Computed values

Sc<sub>3</sub>Zr<sub>2</sub>Zn<sub>3</sub> (Immm, orthorhombic) | r2SCAN meta-GGA | energy above hull: 35 meV/atom | cohesive energy: 3.76 eV/atom | states at Fermi level: 0.67 per eV per atom | unenhanced Sommerfeld coefficient: 12.56 mJ/(mol K²) | density: 5.38 g/cm³
CaMnSnO<sub>4</sub> (Imma, orthorhombic) | r2SCAN+U | isochoric heat capacity (50 K): 19.6 J/(mol K) | isochoric heat capacity (100 K): 57.4 J/(mol K) | isochoric heat capacity (200 K): 112.7 J/(mol K) | isochoric heat capacity (298 K): 139.3 J/(mol K) | isochoric heat capacity (600 K): 164.5 J/(mol K) | isochoric heat capacity (1000 K): 170.8 J/(mol K)
Cu<sub>2</sub>Co<sub>3</sub>PdSe<sub>8</sub> (R3m, rhombohedral) | r2SCAN meta-GGA | energy above hull: 57 meV/atom | cohesive energy: 3.60 eV/atom | states at Fermi level: 0.52 per eV per atom | unenhanced Sommerfeld coefficient: 17.1 mJ/(mol K²) | density: 6.74 g/cm³
PtAg4Au (C2/m) | r2SCAN meta-GGA | energy above hull: 17 meV/atom | cohesive energy: 3.48 eV/atom | states at Fermi level: 0.26 per eV per atom | unenhanced Sommerfeld coefficient: 3.60 mJ/(mol K²) | density: 13.5 g/cm³ | formation energy with spin-orbit coupling: -0.038 eV/atom
Hg<sub>4</sub>CdF<sub>12</sub> (I4/mmm, tetragonal) | r2SCAN meta-GGA | energy above hull: 64 meV/atom | cohesive energy: 2.34 eV/atom | states at Fermi level: 0.31 per eV per atom | unenhanced Sommerfeld coefficient: 12.4 mJ/(mol K²) | density: 6.29 g/cm³ | formation energy with spin-orbit coupling: -1.544 eV/atom
ScCoSn (Cmcm, orthorhombic) | r2SCAN meta-GGA | energy above hull: 57 meV/atom | cohesive energy: 4.42 eV/atom | states at Fermi level: 0.58 per eV per atom | unenhanced Sommerfeld coefficient: 4.11 mJ/(mol K²) | density: 6.88 g/cm³ | formation energy with spin-orbit coupling: -0.417 eV/atom
Zr5NbAu2 (P-4m2) | PBEsol+DMFT | electronic heat capacity coefficient γ: 20.400 mJ/(mol K²)
ScHfCo2 (P4/mmm) | r2SCAN meta-GGA | energy above hull: 0.0 meV/atom | cohesive energy: 5.35 eV/atom | states at Fermi level: 0.35 per eV per atom | unenhanced Sommerfeld coefficient: 3.32 mJ/(mol K²) | density: 9.02 g/cm³ | formation energy with spin-orbit coupling: -0.392 eV/atom
BiPtSe (P213) | r2SCAN meta-GGA | vibrational entropy (50 K): 20.4 J/(mol K) | vibrational entropy (100 K): 53.7 J/(mol K) | vibrational entropy (200 K): 99.3 J/(mol K) | vibrational entropy (298 K): 127.8 J/(mol K) | vibrational entropy (600 K): 179.4 J/(mol K) | vibrational entropy (1000 K): 217.5 J/(mol K)
MnRh<sub>2</sub>Zn (P4/mmm, tetragonal) | r2SCAN meta-GGA | energy above hull: 15 meV/atom | cohesive energy: 4.34 eV/atom | states at Fermi level: 0.57 per eV per atom | unenhanced Sommerfeld coefficient: 5.32 mJ/(mol K²) | density: 9.99 g/cm³
Co<sub>3</sub>Mn<sub>10</sub>N<sub>13</sub> (C2/m, monoclinic) | r2SCAN, harmonic | ratio of the lowest phonon gap's upper edge to its lower (1 if there is no gap) by r2SCAN: 1 | zero-point energy by r2SCAN: 59.9 meV per atom | vibrational entropy at 298 K by r2SCAN: 481 J/(mol K) | harmonic heat capacity per volume at 298 K by r2SCAN: 3.8 MJ/(m³·K)
Mg14ZnBi (Amm2) | r2SCAN meta-GGA | energy above hull: 64 meV/atom | cohesive energy: 1.73 eV/atom | states at Fermi level: 0.37 per eV per atom | unenhanced Sommerfeld coefficient: 14.1 mJ/(mol K²) | density: 2.84 g/cm³ | formation energy with spin-orbit coupling: 0.003 eV/atom
La<sub>4</sub>AuGe (Pnma, orthorhombic) | r2SCAN meta-GGA | energy above hull: 37 meV/atom | cohesive energy: 4.50 eV/atom | states at Fermi level: 0.68 per eV per atom | unenhanced Sommerfeld coefficient: 9.66 mJ/(mol K²) | density: 7.52 g/cm³ | formation energy with spin-orbit coupling: -0.677 eV/atom
Zr5Ni4P4 (I4/m) | r2SCAN meta-GGA | energy above hull: 79 meV/atom | cohesive energy: 5.78 eV/atom | states at Fermi level: 0.65 per eV per atom | unenhanced Sommerfeld coefficient: 20.0 mJ/(mol K²) | density: 7.03 g/cm³
K8SnSb4 (Fd-3m) | r2SCAN+rVV10 | vibrational entropy (50 K): 108 J/(mol K) | vibrational entropy (100 K): 269 J/(mol K) | vibrational entropy (200 K): 473 J/(mol K) | vibrational entropy (298 K): 599 J/(mol K) | vibrational entropy (600 K): 823 J/(mol K) | vibrational entropy (1000 K): 988 J/(mol K)
(100)-oriented LaCoGeN surface (P4/nmm, tetragonal), 7.6 Å slab | PBEsol+DMFT | electronic heat capacity coefficient γ: 8.196 mJ/(mol K²)